| Compound | Symmetry | Functional | Remark | Result |
|---|---|---|---|---|
| Ag2CdMg | P4/mmm | SevenNet-l3i5 (machine-learned potential) | doubtful: it relaxed to a cell whose proportions differ from the given one's by over 8% | unit-cell volume 76.28 Å³; number of formula units Z 1 |
| hexagonal MnRuGe | P6$_3$/mmc | DFT (r2SCAN) | doubtful | unit-cell volume (Z = 2) 84.51 Å³ |
| NiAs-type lanthanum monoiodide | - | DFT (r2SCAN) | - | unit-cell volume 134.1 Å³; number of atoms in the cell 4 |
| orthorhombic Sn$_2$CdTeS$_2$ | Cmcm | DFT-PBEsol | - | unit-cell volume 609.7 Å³; number of formula units Z 4 |
| orthorhombic Mg$_3$ZnF$_8$ | Immm | DFT-PBEsol | - | unit-cell volume (48 atoms) 532.6 Å³; volume per atom 11.10 Å³ |
| tetragonal Zn$_2$SnGeP$_4$ | I$\bar{4}$ | AM05 | - | unit-cell volume 341.0 Å³; number of formula units Z 2 |
| Ti$_3$GeC$_2$ MAX phase | - | vdW-DF2 | - | unit-cell volume 157.3 Å³; number of formula units Z 2 |
| orthorhombic GaBNSb | Pmm2 | rev-vdW-DF2 | - | unit-cell volume 68.20 Å³; number of formula units Z 1 |
| tetragonal IrCu$_2$Ni | I4/mmm | DFT-PBEsol | - | unit-cell volume (8 atoms) 95.29 Å³; volume per atom 11.91 Å³ |
| tetragonal Co$_2$Pt$_2$NiAl | P4mm | DFT-PBEsol | - | unit-cell volume 74.24 Å³; number of atoms in the cell 6 |
| monoclinic NiAlCu$_3$ | Cm | EAM (force field) | - | unit-cell volume (Z = 2) 125.5 Å³ |
| hexagonal HfPt$_2$Ga | P6$_3$/mmc | HSEsol | - | unit-cell volume 133.1 Å³; number of formula units Z 2 |
| orthorhombic Zn$_8$SSe$_2$Te$_5$ | Pmm2 | PET-OMAD-S+D3(BJ) (machine-learned potential) | - | unit-cell volume 391.6 Å³; number of formula units Z 1 |
| hexagonal Zr$_3$NiAgCuAl$_3$ | P$\bar{6}$ | EAM (force field) | - | unit-cell volume 157.3 Å³; number of atoms in the cell 9 |
| HfPtS4 | C2/m | DFT (LDA) | - | unit-cell volume 232.4 Å³; number of atoms in the cell 12; volume per atom 19.37 Å³ |
| tetragonal ScMn$_4$P$_2$ | P4$_2$/mnm | DFT (r2SCAN) | - | unit-cell volume (Z = 2) 189.4 Å³ |
| Nb2Cr2CN | P4mm | DFT-PBEsol | - | unit-cell volume (Z = 1) 66.54 Å³ |
| CsCeCdSe3 | Cmcm | PBE+D3 | - | unit-cell volume 781.9 Å³; number of formula units Z 4 |
| rhombohedral Hf$_3$Co$_8$Au | R3m | DFT-PBEsol | - | unit-cell volume (hexagonal axes, 36 atoms) 460.5 Å³ |
| Cd2SnSe3S | Cm | hybrid DFT (HSE06) | - | unit-cell volume 414.2 Å³; number of formula units Z 2 |
| monoclinic Mg$_3$Pt$_6$CoNi$_2$ | C2/m | DFT-PBEsol | - | unit-cell volume 333.8 Å³; number of formula units Z 2 |
| rhombohedral Ag$_2$Zn(CO$_3$)$_2$ | R$\bar{3}$ | DFT (r2SCAN) | - | unit-cell volume (hexagonal axes) 366.0 Å³; number of atoms in the cell 33 |
| tetragonal Ru$_5$CoAl$_6$ | P4/mmm | PET-OMat-S (machine-learned potential) | - | unit-cell volume (12 atoms) 159.4 Å³; volume per atom 13.28 Å³ |
| Zn2SSe | P-4m2 | DFT (r2SCAN) | - | unit-cell volume (4 atoms) 84.42 Å³ |
| tetragonal Ba$_2$LaNdN$_2$ | P4mm | MACE-MPA-0 (machine-learned potential) | - | unit-cell volume 204.5 Å³; number of formula units Z 1 |
| rhombohedral lanthanum aluminate | - | r²SCANh | - | unit-cell volume (hexagonal axes, Z = 6) 325.2 Å³; volume per atom 10.84 Å³ |
| hexagonal WHfS$_2$Te$_2$ | P$\bar{6}$m2 | rev-vdW-DF2 | - | unit-cell volume (Z = 1) 140.4 Å³ |
| monoclinic Mn$_3$Fe$_2$IrSi$_6$ | C2/m | DFT-PBEsol | - | unit-cell volume 261.2 Å³; number of formula units Z 2 |
| hexagonal SrMgAu | P$\bar{6}$2m | DFT (r2SCAN) | - | unit-cell volume (9 atoms) 238.0 Å³ |
| Ca3Zr2O7 | Cmcm | DFT (r2SCAN) | - | unit-cell volume (48 atoms) 655.2 Å³ |
| orthorhombic RbHO | Cmc2$_1$ | mBEEF | - | unit-cell volume 200.1 Å³; number of formula units Z 4; volume per atom 16.68 Å³ |
| fluorite-type lanthanum dihydride | - | revPBE+D3(BJ) | - | unit-cell volume 173.9 Å³; number of atoms in the cell 12; volume per atom 14.49 Å³ |